First-principles data

r2SCAN+rVV10 predicts that Pbcn W2C(111) on Pm-3m Ca3SnO(110) (remark: this method failed a lab check: work of separation) has a work of separation (WoS) of 2.14 J m-2. r2SCAN+rVV10 gives Fd-3m LiGa(110) on F-43m CdSe(110) (remark: this method failed a lab check: work of separation) a work of separation (WoS) of 1.28 J m-2.